Computed values

Al6TeO12 (space group R-3); r²SCAN; volume of the unit cell (hexagonal axes, 57 atoms): 515.6 Å³
AcNpO5 (space group Immm); r²SCAN; volume of the unit cell (Z = 2): 253.7 Å³
CuMgPtO4 (space group Imma); r²SCAN; volume of the unit cell: 309.7 Å³; number of atoms in the cell: 28
titanium monosulphide (TiS) (space group P-6m2); r²SCAN; volume of the unit cell: 29.67 Å³; number of atoms in the cell: 2